HSE06 predicts that ZnBeO2 (Pna21) has a net moment of 0.00 μB/atom.
r2SCAN predicts that Li7TcO6 (R3) has a calculated whole band gap of the insulating spin of 2.58 eV.
r²SCAN+U gives Zn3CoO4 (#31) a largest spin moment within a sphere of 2.50 μB and a best other order less best altermagnet of -1.1 meV per magnetic atom.
r2SCAN predicts that SrHAsO4 (#13) has a field gradient Vzz (Sr) of 4.02 ×10²¹ V/m², a field gradient's asymmetry (Sr) of 0.52, a quadrupole coupling size (Sr) of 29.7 MHz, a highest NQR line (Sr) of 4.83 MHz, a field gradient Vzz (H) of -0.42 ×10²¹ V/m² and a field gradient's asymmetry (H) of 0.99.